DFT results

When a nearest-neighbor P$_\text{Te}$–H$_\text{i}$ pair in CdTe is calculated with HSE06 (remark: shallow levels aren't counted), the only stable charge state is 0 e.

When a nearest-neighbor Ga$_\text{Zn}$–Si$_\text{Zn}$ pair in ZnO is calculated with HSE06 (remark: shallow levels aren't counted), the only stable charge state is 3 e.

When Al on Ga's site next to S on N's site in wurtzite GaN (P63mc) is calculated with HSE06 (remark: shallow levels aren't counted), the only stable charge state is 1 e.